InSbS3 (Cmc21, orthorhombic) by vdW-DF3-opt2 => volume 23.8 Å³ per atom